According to GGA-PBEsol, VCrPt2 [P4/mmm] (remark: doubtful: the run may have ended in a false, metastable or unconverged electronic or spin state) has a magnetic moment per formula unit of 0.00 μB.
According to r²SCAN, Zr4Zn2O [C2/m] has a net magnetic moment of 0.00 μB per formula unit.